Q: What does linear response in PBEsol give for CaIn5Sn2 in P4/mmm, No. 123?
A: The EPC constant λ is 1.10.